Task: estimate the r²SCAN, Reuss's bound at 300 K result for BeGa$_{2}$O$_{4}$ [Pnma, no. 62].
Answer: B$_{R}$ (300 K, r2SCAN) 210.7 GPa

Q: What does r²SCAN, Reuss's bound at 300 K give for Ti$_{2}$Al$_{4}$C$_{5}$ [R-3m, no. 166]?
A: The B$_{R}$ (300 K, r2SCAN) is 190.8 GPa.